Computed values

At the r²SCAN level, ThCr2Si2 [I4/mmm, no. 139] shows a bulk resistivity times mean free path along the axis where the product is largest of 37.7 ×10⁻¹⁶ Ω m².
At the r²SCAN level, Fe4Pd4Pt [I4/mmm, no. 139] shows a bulk resistivity times mean free path along the axis where the product is largest of 12.4 ×10⁻¹⁶ Ω m² and a charge-current spin polarization Pj of 72 %.
At the r²SCAN level, Y6PtO12 [R-3, no. 148] shows a bulk resistivity times mean free path along the axis where the product is largest of 282 ×10⁻¹⁶ Ω m² and a charge-current spin polarization Pj of -100 %.
At the r²SCAN level, SrNi4Ga2 [I4/mcm, no. 140] shows a bulk resistivity times mean free path along the axis where the product is largest of 20.0 ×10⁻¹⁶ Ω m².
At the r²SCAN level, BaPd3In5 [Cmcm, no. 63] shows a bulk resistivity times mean free path along the axis where the product is largest of 32.0 ×10⁻¹⁶ Ω m².
According to r²SCAN, Y2Fe5Ni3B2 [P6mm, no. 183] has a bulk resistivity times mean free path along the axis where the product is largest of 72.0 ×10⁻¹⁶ Ω m².
According to r²SCAN, CuGa6 [Cmcm, no. 63] has a bulk resistivity times mean free path along the axis where the product is largest of 12.0 ×10⁻¹⁶ Ω m².
According to r²SCAN, Nb2W3Mo6 [C2/m, no. 12] has a bulk resistivity times mean free path along the axis where the product is largest of 10.5 ×10⁻¹⁶ Ω m².
At the r²SCAN level, YBi2RuO8 [Cmmm] shows a bulk resistivity times mean free path along the axis where the product is largest of 112 ×10⁻¹⁶ Ω m².
According to r²SCAN, La3Ag2Au [P4/mmm, no. 123] has a bulk resistivity times mean free path along the axis where the product is largest of 14.7 ×10⁻¹⁶ Ω m².
At the r²SCAN level, La2FeRu2 [Immm, no. 71] shows a bulk resistivity times mean free path along the axis where the product is largest of 23.4 ×10⁻¹⁶ Ω m².
According to r²SCAN, La2AgSi3 [Fmmm] has a bulk resistivity times mean free path along the axis where the product is largest of 44.7 ×10⁻¹⁶ Ω m².
At the r²SCAN level, Hf2ZnAl3 [R-3m, no. 166] shows a bulk resistivity times mean free path along the axis where the product is largest of 24.0 ×10⁻¹⁶ Ω m².
At the r²SCAN level, Ti2AgC [P63/mmc, no. 194] shows a bulk resistivity times mean free path along the axis where the product is largest of 24.3 ×10⁻¹⁶ Ω m² and a charge-current spin polarization Pj of 7 %.
At the r²SCAN level, Sc4MgRhGa2 [R-3m, no. 166] shows a bulk resistivity times mean free path along the axis where the product is largest of 20.9 ×10⁻¹⁶ Ω m².
According to r²SCAN, Sr3Pd7B2 [R-3m] has a bulk resistivity times mean free path along the axis where the product is largest of 48.2 ×10⁻¹⁶ Ω m².
According to r²SCAN, HfZrCo [Fddd, no. 70] has a bulk resistivity times mean free path along the axis where the product is largest of 23.7 ×10⁻¹⁶ Ω m².
At the r²SCAN+rVV10 level, PtAu2Bi4 [Cmmm, no. 65] shows a bulk resistivity times mean free path along the axis where the product is largest of 25.5 ×10⁻¹⁶ Ω m².
At the r²SCAN level, Y6IrSi2 [P-62m, no. 189] shows a bulk resistivity times mean free path along the axis where the product is largest of 47.0 ×10⁻¹⁶ Ω m² and a charge-current spin polarization Pj of 35 %.
At the r²SCAN level, La3Mg3IrPt2 [P-62m] shows a bulk resistivity times mean free path along the axis where the product is largest of 25.2 ×10⁻¹⁶ Ω m².
At the r²SCAN+rVV10 level, Sr2InSbP [P21/m, no. 11] shows a bulk resistivity times mean free path along the axis where the product is largest of 67.6 ×10⁻¹⁶ Ω m².
At the r²SCAN level, HfZrS [P3m1, no. 156] shows a bulk resistivity times mean free path along the axis where the product is largest of 34.4 ×10⁻¹⁶ Ω m².
At the r²SCAN level, Co5Ir [C2/m, no. 12] shows a bulk resistivity times mean free path along the axis where the product is largest of 7.71 ×10⁻¹⁶ Ω m² and a charge-current spin polarization Pj of 29 %.
According to r²SCAN, Mg2CuAuAs2 [Pm] has a bulk resistivity times mean free path along the axis where the product is largest of 515 ×10⁻¹⁶ Ω m².